Task: estimate the r²SCAN result for post-perovskite CaSnO3.
Answer: square root of the 1D mean-square displacement of O at 0 K 5.3 pm, square root of the 1D mean-square displacement of O at room temperature 7.3 pm, square root of the 1D mean-square displacement of Ca at 0 K 4.7 pm, square root of the 1D mean-square displacement of Ca at room temperature 7.8 pm, square root of the 1D mean-square displacement of Sn at 0 K 3.0 pm and square root of the 1D mean-square displacement of Sn at room temperature 5.7 pm

Task: estimate the r²SCAN result for wolframite InTaO4 [P2/c, #13].
Answer: square root of the 1D mean-square displacement of O at 0 K 5.4 pm, square root of the 1D mean-square displacement of O at room temperature 7.8 pm, square root of the 1D mean-square displacement of In at 0 K 3.2 pm, square root of the 1D mean-square displacement of In at room temperature 6.6 pm, square root of the 1D mean-square displacement of Ta at 0 K 2.7 pm and square root of the 1D mean-square displacement of Ta at room temperature 6.1 pm

Task: estimate the r²SCAN result for Zn2PN3 [Cmc2_1, #36].
Answer: square root of the 1D mean-square displacement of N at 0 K 4.9 pm, square root of the 1D mean-square displacement of N at room temperature 6.3 pm, square root of the 1D mean-square displacement of P at 0 K 3.6 pm, square root of the 1D mean-square displacement of P at room temperature 5.1 pm, square root of the 1D mean-square displacement of Zn at 0 K 4.0 pm and square root of the 1D mean-square displacement of Zn at room temperature 7.0 pm

Q: What does r²SCAN give for Mg(HSeO3)2 [P2_1/c, #14]?
A: The square root of the 1D mean-square displacement of Se at 0 K is 4.2 pm and the square root of the 1D mean-square displacement of Se at room temperature is 9.6 pm.

Task: estimate the r²SCAN result for HgBeSe2 [Pna2_1, #33].
Answer: square root of the 1D mean-square displacement of Be at 0 K 7.0 pm, square root of the 1D mean-square displacement of Be at room temperature 10.8 pm, square root of the 1D mean-square displacement of Se at 0 K 4.2 pm, square root of the 1D mean-square displacement of Se at room temperature 9.9 pm, square root of the 1D mean-square displacement of Hg at 0 K 4.3 pm and square root of the 1D mean-square displacement of Hg at room temperature 14.4 pm

Q: What does r²SCAN give for Cu2AlBSe4 [I-4, #82]?
A: The square root of the 1D mean-square displacement of Se at 0 K is 4.0 pm and the square root of the 1D mean-square displacement of Se at room temperature is 8.3 pm.

Task: estimate the r²SCAN result for wurtzite-stannite Cu2MgSiS4.
Answer: square root of the 1D mean-square displacement of Mg at 0 K 6.1 pm, square root of the 1D mean-square displacement of Mg at room temperature 11.1 pm, square root of the 1D mean-square displacement of Si at 0 K 4.8 pm, square root of the 1D mean-square displacement of Si at room temperature 8.3 pm, square root of the 1D mean-square displacement of S at 0 K 5.0 pm and square root of the 1D mean-square displacement of S at room temperature 9.2 pm